Computed values

Y2Sc2Ge2N(1 0 0) surface (space group I4/mmm), 10.6 Å film | DFT-PBEsol | vacuum work function: 3.33 eV
BaCuSi (space group P213), (100) surface | DFT-r2SCAN | vacuum work function: 2.86 eV
ZrTaB4(10-13) surface (space group P6/mmm) | DFT-r2SCAN | vacuum work function: 4.06 eV
Fe2Pd5 (space group C2/c), (221) surface | DFT-r2SCAN | vacuum work function: 4.68 eV
La5Ti2O12(1 1 -2) surface (space group C2/m), outermost layer O, subsurface O | DFT-r2SCAN | vacuum work function: 5.80 eV
ordered TaGa1.5Al1.5(1 1 1) surface (space group P-4m2) | DFT-r2SCAN | vacuum work function: 4.30 eV
Pt2CuIn(0 0 1) surface (space group P4/mmm), outermost layer half a plane of CuIn, subsurface 2 Pt | DFT-r2SCAN | vacuum work function: 4.38 eV
Sc2RuAl3(10-11) surface (space group P63/mmc), outermost layer Sc, subsurface 2 Al | DFT-r2SCAN | vacuum work function: 3.92 eV
ordered Hf0.5Ti0.5As0.5P0.5(11-20) surface (space group P-3m1), 5.4 Å film | rev-vdW-DF2 | vacuum work function: 4.34 eV
V2OTe2(0 0 1) surface (space group I4/mmm) | r²SCAN+rVV10 | vacuum work function: 5.12 eV
Pt3Pb2Sb(3 1 0) surface (space group Cmcm) | DFT-r2SCAN | vacuum work function: 4.20 eV
Zr2TiNb2N5 (space group I4mm), (110) surface, 6.6 Å film | DFT-PBEsol (remark: doubtful: the cell's symmetry or starting geometry may have kept it from a lower structure) | vacuum work function: 2.67 eV
Sc3Ni2RhSn3(10-10) surface (space group P-62m), outermost layer ScRhSn, subsurface Sn | DFT-r2SCAN | vacuum work function: 4.27 eV
perovskite lutetium nickelate(1 1 1) surface (space group Pnma) | DFT-r2SCAN | vacuum work function: 5.98 eV
TaCoCuAl(1 1 0) surface (space group F-43m), 10.5 Å film | WC | vacuum work function: 4.57 eV
Zr5Ge2(3 0 -1) surface (space group C2/c) | DFT-r2SCAN | vacuum work function: 3.60 eV
Y3Mg3RhPtCu (space group P-6), (10-10) surface, ending in half a plane of Mg over Pt | DFT-r2SCAN | vacuum work function: 3.51 eV
TbPdIn (space group P-62m), (10-10) surface, ending in In over Pd | DFT-r2SCAN | vacuum work function: 4.20 eV
Pd5Cd2In(1 1 4) surface (space group I4/mmm) | r²SCAN+rVV10 | vacuum work function: 4.67 eV
SrVOSe2(1 0 0) surface (space group C2/m), outermost layer half a plane of Se, subsurface O | DFT-r2SCAN | vacuum work function: 4.53 eV
La4RuAu(1 0 0) surface (space group C2/c), 8.3 Å film | vdW-DF2 | vacuum work function: 1.80 eV
MoCr2Mn2(1 0 7) surface (space group I4/mmm) | r²SCAN+rVV10 | vacuum work function: 4.45 eV
La2Ni2In(1 0 0) surface (space group Pbam), outermost layer La, subsurface Ni | DFT-r2SCAN | vacuum work function: 2.81 eV
PuSi (plutonium monosilicide) (space group Pnma), (0 0 1) facet, 5.6 Å film | DFT-PBEsol | vacuum work function: 3.41 eV